Calculated properties

At the DFT (r2SCAN) level, bixbyite thulia (for T = 600 K) shows a median mean free path (MFP) of heat-conducting phonons of 71 nm, a median group velocity vg of the heat carriers of 2.6 km s⁻¹ and a median relaxation time of heat-carrying phonons of 22 ps.
According to r2SCAN+U, åkermanite-type Ba2MnGe2O7 (for T = 300 K) has a median mean free path (MFP) of heat-conducting phonons of 30 nm, a median group velocity vg of the heat carriers of 2.3 km s⁻¹ and a median relaxation time of heat-carrying phonons of 12 ps.
At the r2SCAN+U+rVV10 level, manganese tetrafluoride (space group P21/c) (for T = 300 K) shows a median mean free path (MFP) of heat-conducting phonons of 12 nm, a median group velocity vg of the heat carriers of 2.1 km s⁻¹ and a median relaxation time of heat-carrying phonons of 5.7 ps.
According to r2SCAN+U, La3YFe4O12 (space group Pm) (for T = 600 K) has a median mean free path (MFP) of heat-conducting phonons of 25 nm, a median group velocity vg of the heat carriers of 3.2 km s⁻¹ and a median relaxation time of heat-carrying phonons of 6.0 ps.
At the r2SCAN+rVV10 level, tantalum(V) oxybromide (space group C2/m) (for T = 600 K) shows a median mean free path (MFP) of heat-conducting phonons of 3.7 nm, a median group velocity vg of the heat carriers of 5.1 km s⁻¹ and a median relaxation time of heat-carrying phonons of 0.93 ps.
According to r2SCAN+rVV10, MgCdSn2P4 (space group I-4) (for T = 600 K) has a median mean free path (MFP) of heat-conducting phonons of 140 nm, a median group velocity vg of the heat carriers of 2.3 km s⁻¹ and a median relaxation time of heat-carrying phonons of 50 ps.
According to r2SCAN+U, NiGa(BO3)2 (space group P-1) (at 600 K) has a median mean free path (MFP) of heat-conducting phonons of 15 nm, a median group velocity vg of the heat carriers of 4.2 km s⁻¹ and a median relaxation time of heat-carrying phonons of 2.9 ps.
At the r2SCAN+U level, Sr3Mn2O6 (space group R-3c) (for T = 600 K) shows a median mean free path (MFP) of heat-conducting phonons of 14 nm, a median group velocity vg of the heat carriers of 3.3 km s⁻¹ and a median relaxation time of heat-carrying phonons of 3.4 ps.
At the DFT (r2SCAN) level, La2MnZrS6 (space group P21/c) (at 300 K) shows a median mean free path (MFP) of heat-conducting phonons of 24 nm, a median group velocity vg of the heat carriers of 2.3 km s⁻¹ and a median relaxation time of heat-carrying phonons of 7.8 ps.
At the DFT (r2SCAN) level, Cu2InAlSe3S (space group P1) (at 300 K) shows a median mean free path (MFP) of heat-conducting phonons of 170 nm, a median group velocity vg of the heat carriers of 2.4 km s⁻¹ and a median relaxation time of heat-carrying phonons of 69 ps.
According to r2SCAN+U, manganotapiolite (manganese tantalate) (for T = 300 K) has a median mean free path (MFP) of heat-conducting phonons of 21 nm, a median group velocity vg of the heat carriers of 2.9 km s⁻¹ and a median relaxation time of heat-carrying phonons of 6.7 ps.
At the r2SCAN+rVV10 level, ZnIn2SnAs4 (space group I-42m) (for T = 300 K) shows a median mean free path (MFP) of heat-conducting phonons of 320 nm, a median group velocity vg of the heat carriers of 2.3 km s⁻¹ and a median relaxation time of heat-carrying phonons of 130 ps.
According to DFT (r2SCAN), NdBi2O4Cl (space group P4/mmm) (at 300 K) has a median mean free path (MFP) of heat-conducting phonons of 24 nm, a median group velocity vg of the heat carriers of 2.2 km s⁻¹ and a median relaxation time of heat-carrying phonons of 12 ps.
At the DFT (r2SCAN) level, Hf3ZrO8 (space group I-42m) (at 300 K) shows a median mean free path (MFP) of heat-conducting phonons of 1.3 nm, a median group velocity vg of the heat carriers of 3.5 km s⁻¹ and a median relaxation time of heat-carrying phonons of 0.31 ps.
At the DFT (r2SCAN) level, LaZnPO (space group R-3m) (for T = 600 K) shows a median mean free path (MFP) of heat-conducting phonons of 39 nm, a median group velocity vg of the heat carriers of 2.8 km s⁻¹ and a median relaxation time of heat-carrying phonons of 12 ps.
According to r2SCAN+rVV10, MgCd2ZnSe4 (space group I-4) (for T = 300 K) has a median mean free path (MFP) of heat-conducting phonons of 140 nm, a median group velocity vg of the heat carriers of 2.0 km s⁻¹ and a median relaxation time of heat-carrying phonons of 70 ps.